Calculations on Sr2AgNpO6 (C2/m, no. 12) with DFT-r2SCAN yield a silver 4d occupation number per atom of 9.4, an occupied Ag 4d band centre relative to the VBM of -3.69 eV, a neptunium 6d occupation number per atom of 1.7, an occupied Np 6d band centre relative to the VBM of -4.17 eV, a neptunium 5f occupation number per atom of 3.7 and an occupied Np 5f band centre relative to the VBM of -2.06 eV.